Simulation summary

amorphous As42Sb6Se52 by r2SCAN+rVV10 (remark: a learned potential made the glass) → ε_∞ 9.15, static dielectric constant 13.3